Compound  Symmetry  Theory  Result
Pt3Cu5  R-3m, no. 166  HSE06 hybrid DFT  unit cell volume (hexagonal axes, Z = 3) 321.2 Å³
IrAlO4  I41md  DFT (PBEsol)  cell volume 234.0 Å³; number of formula units Z 4; volume per atom 9.748 Å³